r2SCAN gives Mg4AuSn2 (Cmmm) an energy above hull of 142 meV/atom, a cohesive energy of 2.61 eV/atom, a states at Fermi level of 0.36 per eV per atom, an unenhanced Sommerfeld coefficient of 5.88 mJ/(mol K²), a density of 5.59 g/cm³ and a formation energy with spin-orbit coupling of -0.221 eV/atom.